Calculated properties

When alpha-quartz GeO₂ (space group P3₁21, trigonal) is calculated with SevenNet-0 (machine-learned potential), the unit cell volume is 128.9 Å³ and the number of formula units Z is 3.

When AgBiP₂Se₆ (space group R3̄, rhombohedral) is calculated with vdW-DF3-opt2, the volume of the conventional unit cell (hexagonal axes) is 1516 Å³ and the number of formula units Z is 6.